First-principles data

At the DFT-LDA level, Heusler alloy Ru₂TiGe shows a cell volume V of 212.7 Å³, a number of formula units Z of 4 and a volume per atom of 13.29 Å³. According to HISS, SrPtZn2 [R-3m] has a cell volume V (hexagonal axes) of 269.4 Å³ and a number of formula units Z of 3. According to hybrid DFT (HSE06), ZrCaAgLiF₈ [C2, monoclinic] has a unit cell volume (Z = 2) of 312.7 Å³ and a volume per atom of 13.03 Å³. At the DFT (r2SCAN) level, Cd₂BiTlO₆ [R3, rhombohedral] shows a volume of the unit cell (hexagonal axes, 30 atoms) of 418.5 Å³. At the DFT (r2SCAN) level, InLiNa₂Br₄Cl₂ [P1, triclinic] shows a volume of the conventional unit cell of 280.6 Å³ and a number of formula units Z of 1. According to DFT (PBEsol), AlGaSc₂N₄ [C2/m, monoclinic] has a conventional cell volume of 160.1 Å³, a number of formula units Z of 2 and a volume per atom of 10.01 Å³. According to MACE-MPA-0 (machine-learned potential), YCuMo2O8 [P-1] has a unit cell volume of 160.4 Å³ and a number of formula units Z of 1. According to DFT (r2SCAN), LaPdSiH [P-6m2] has a cell volume (4 atoms) of 67.08 Å³. According to DFT (PBEsol), Ta₂CuTe₄ [P2₁/m, monoclinic] has a unit cell volume of 327.9 Å³, a number of atoms in the cell of 14 and a volume per atom of 23.42 Å³. According to PET-OMAD-S (machine-learned potential), Ag₃Mg [Cmmm, orthorhombic] has a cell volume of 136.6 Å³ and a number of formula units Z of 2. According to hybrid DFT (HSE06), BeAg₂GeS₄ [I4̄, tetragonal] has a volume of the conventional unit cell (16 atoms) of 317.6 Å³ and a volume per atom of 19.85 Å³. At the r2SCAN+U level, VMgSiO₄ [Pnma, orthorhombic] shows a conventional cell volume (28 atoms) of 297.9 Å³ and a volume per atom of 10.64 Å³.